Simulation summary

Sn2Pt2NbY (Pmn2_1) by DFT (r2SCAN) (remark: signs depend on the cell's orientation) → ionic contribution to the Pockels coefficient r51 0.67 pm/V, ionic contribution to the Pockels coefficient r33 -0.12 pm/V, ionic contribution to the Pockels coefficient r13 0.52 pm/V, ionic contribution to the Pockels coefficient r23 -0.45 pm/V, ionic contribution to the Pockels coefficient r42 -0.48 pm/V
SrLiB3S6 (Cc) by DFT (r2SCAN) (remark: signs depend on the cell's orientation) → ionic contribution to the Pockels coefficient r62 -0.39 pm/V, ionic contribution to the Pockels coefficient r51 -0.70 pm/V, ionic contribution to the Pockels coefficient r21 -0.12 pm/V, ionic contribution to the Pockels coefficient r11 0.09 pm/V, ionic contribution to the Pockels coefficient r31 -0.67 pm/V, ionic contribution to the Pockels coefficient r42 0.16 pm/V
CdSiN2 (I-42d) by DFT (r2SCAN) (remark: signs depend on the cell's orientation) → ionic contribution to the Pockels coefficient r63 0.11 pm/V, ionic contribution to the Pockels coefficient r41 0.30 pm/V
AlZnAsSe (R3m) by DFT (r2SCAN) (remark: signs depend on the cell's orientation) → ionic contribution to the Pockels coefficient r33 0.55 pm/V, ionic contribution to the Pockels coefficient r22 -0.12 pm/V, ionic contribution to the Pockels coefficient r51 0.00 pm/V, ionic contribution to the Pockels coefficient r13 -0.05 pm/V
low-temperature GeS2 (Fdd2) by r2SCAN and r2SCAN+rVV10 (remark: signs depend on the cell's orientation) → ionic contribution to the Pockels coefficient r51 -1.07 pm/V, ionic contribution to the Pockels coefficient r13 -0.24 pm/V, ionic contribution to the Pockels coefficient r33 -0.54 pm/V, ionic contribution to the Pockels coefficient r42 0.63 pm/V, ionic contribution to the Pockels coefficient r23 0.44 pm/V
TiSrGe2O7 (C2) by DFT (r2SCAN) (remark: signs depend on the cell's orientation) → ionic contribution to the Pockels coefficient r32 -4.55 pm/V, ionic contribution to the Pockels coefficient r43 -3.62 pm/V, ionic contribution to the Pockels coefficient r22 -2.92 pm/V, ionic contribution to the Pockels coefficient r41 1.81 pm/V, ionic contribution to the Pockels coefficient r12 -2.06 pm/V, ionic contribution to the Pockels coefficient r52 1.12 pm/V
ZnSrF4 (Cmc2_1) by DFT (r2SCAN) (remark: signs depend on the cell's orientation) → ionic contribution to the Pockels coefficient r42 2.64 pm/V, ionic contribution to the Pockels coefficient r23 1.24 pm/V, ionic contribution to the Pockels coefficient r33 -0.86 pm/V, ionic contribution to the Pockels coefficient r13 -0.57 pm/V, ionic contribution to the Pockels coefficient r51 0.10 pm/V
TiCoBi (F-43m) by DFT (r2SCAN) (remark: signs depend on the cell's orientation) → ionic contribution to the Pockels coefficient r41 -1.22 pm/V
Al4GaSb5 (Imm2) by r2SCAN and r2SCAN+rVV10 (remark: signs depend on the cell's orientation) → ionic contribution to the Pockels coefficient r13 0.60 pm/V, ionic contribution to the Pockels coefficient r51 0.66 pm/V, ionic contribution to the Pockels coefficient r42 -0.64 pm/V, ionic contribution to the Pockels coefficient r23 -0.65 pm/V, ionic contribution to the Pockels coefficient r33 -0.04 pm/V
Li4BH10N3 (I2_13) by DFT (r2SCAN) (remark: signs depend on the cell's orientation) → ionic contribution to the Pockels coefficient r41 0.12 pm/V
Be(H2PO2)2 (P41212) by r2SCAN and r2SCAN+rVV10 (remark: signs depend on the cell's orientation) → ionic contribution to the Pockels coefficient r41 0.04 pm/V
K3B3O4(OH)4·2H2O (Cmc2_1) by DFT (r2SCAN) (remark: signs depend on the cell's orientation) → ionic contribution to the Pockels coefficient r33 -0.89 pm/V, ionic contribution to the Pockels coefficient r42 0.51 pm/V, ionic contribution to the Pockels coefficient r23 0.27 pm/V, ionic contribution to the Pockels coefficient r13 0.48 pm/V, ionic contribution to the Pockels coefficient r51 0.06 pm/V